Simulation summary

Within r²SCAN, ordered Ni₃In₀.₅Al₀.₅ [P4/mmm, no. 123] is found to have a volume-normalised absorption cross-section of a small spherical particle in water over 400–700 nm of 19 μm²/μm³ and a volume-normalised absorption cross-section of a small spherical particle in water over 700–1350 nm of 3.3 μm²/μm³.

ScHfNi4 [F-43m] was studied in r²SCAN, where its volume-normalised absorption cross-section of a small spherical particle in water over 400–700 nm equals 15 μm²/μm³ and its volume-normalised absorption cross-section of a small spherical particle in water over 700–1350 nm equals 2.7 μm²/μm³.

TiMnIrZn intermetallic [F-43m, no. 216] was studied in r²SCAN, where its volume-normalised absorption cross-section of a small spherical particle in water over 400–700 nm equals 9.5 μm²/μm³ and its volume-normalised absorption cross-section of a small spherical particle in water over 700–1350 nm equals 4.7 μm²/μm³.

Within r²SCAN, Mg₈RuPt₂ intermetallic [Immm, no. 71] is found to have a volume-normalised absorption cross-section of a small spherical particle in water over 400–700 nm of 18 μm²/μm³ and a volume-normalised absorption cross-section of a small spherical particle in water over 700–1350 nm of 5.4 μm²/μm³.

Within r²SCAN, scandium molybdenum carbide (ScMoC₂) [R-3m, no. 166] is found to have a volume-normalised absorption cross-section of a small spherical particle in water over 400–700 nm of 13 μm²/μm³ and a volume-normalised absorption cross-section of a small spherical particle in water over 700–1350 nm of 6.4 μm²/μm³.

Ca2Au3GaAl4 [P-4m2] was studied in r²SCAN, where its volume-normalised absorption cross-section of a small spherical particle in water over 400–700 nm equals 22 μm²/μm³ and its volume-normalised absorption cross-section of a small spherical particle in water over 700–1350 nm equals 5.2 μm²/μm³.

Within r²SCAN, Hf₆PtBi₂ intermetallic [P-62m, no. 189] is found to have a volume-normalised absorption cross-section of a small spherical particle in water over 400–700 nm of 14 μm²/μm³ and a volume-normalised absorption cross-section of a small spherical particle in water over 700–1350 nm of 4.1 μm²/μm³.

Within r²SCAN, Ti₂PdCu intermetallic [P4/mmm, no. 123] is found to have a volume-normalised absorption cross-section of a small spherical particle in water over 400–700 nm of 19 μm²/μm³ and a volume-normalised absorption cross-section of a small spherical particle in water over 700–1350 nm of 5.6 μm²/μm³.